## CaPd2Sn (Fm-3m, no. 225)
DFT-r2SCAN results
mass per unit volume: 8.12 g/cc
energy relative to the most stable decomposition products: 64 meV per atom
crystal binding energy relative to isolated atoms: 4.09 eV per atom
electronic density of states at the Fermi level N(E_F): 0.44 per eV per atom

## CeH2CP2O6 (C2/m)
r2SCAN+U results
theoretical direct band gap: 1.72 eV

## KYMnWO6 (P2_1, no. 4)
r2SCAN+U results
magnetic moment per atom: 0.00 μ_B/atom

## K2Be3Se4 (P2/c)
DFT-r2SCAN results
n-type DOS effective mass: 0.47 mₑ
electron effective density of states (Nc) at 300 K: 8e+18 cm⁻³
E_CB2 − E_CB1: 0.44 eV
hole effective mass m_h*: 1.4 mₑ
m*_DOS,h: 3.2 mₑ
N_V (300 K): 1.4e+20 cm⁻³

## Ca7Pd3 (P6_3mc, no. 186)
DFT-r2SCAN results
ħω_p (intraband, unscreened): 2.45 eV
lowest principal unscreened plasma frequency: 2.09 eV
lowest plasmon energy ħω_pl: 5.38 eV
localised surface plasmon Q factor (−ε_1/ε_2) for 633 nm light: 1.2
solar absorptance of an opaque sample: 35 %
daylight transmission at 10 nm thickness: 52 %

## NaGd2OsO6 (P21/c)
DFT-r2SCAN results
η_Q(Na): 1
Na NQCC (absolute value): 1.31 MHz
highest Na NQR frequency: 0.753 MHz
Gd-site V_zz: -18.6 ×10²¹ V/m²
η_Q(Gd): 0.75

## Cd6Cu (R-3)
SevenNet-l3i5 (machine-learned potential) results
stiffness matrix element C44: 3.25 GPa
VRH Poisson's ratio: 0.436
aggregate compressional wave velocity V_P: 2.572 km/s
transverse sound velocity v_t of the polycrystalline aggregate: 0.868 km/s
Debye characteristic temperature from elastic data: 107.1 K

## KHf2Te4 (C2/m, no. 12)
r2SCAN+rVV10 results
absorptive part of the interband relative permittivity at 3 eV: 2.8
absorptive part of the interband relative permittivity at 5 eV: 9.0